Computed values

Compound  Symmetry  Functional  Computed non-polar reference's band gap [eV]
MgZn2S3  Cmc21  r²SCAN  2.16
triclinic HfZr3O8  #1  r²SCAN  3.88
Cu2MnSiSe4  Pmn21  r²SCAN  0.29
orthorhombic WMoO6  #38  r²SCAN  0.19